Simulation summary

| compound | space group | theory | result |
|---|---|---|---|
| NiPtGeSi | Pmn2_1 | SevenNet-0 (machine-learned potential) | volume of the conventional unit cell 116.1 Å³; number of atoms in the cell 8 |
| ScBiO3 | C2/m | r2SCAN meta-GGA | volume of the conventional unit cell 286.0 Å³; number of formula units Z 4 |
| SrMnPdGe2 | I-4m2 | r2SCAN meta-GGA | volume of the conventional unit cell (10 atoms) 198.1 Å³ |
| NaAlI4 | I-4 | r2SCAN meta-GGA | volume of the conventional unit cell (12 atoms) 568.9 Å³ |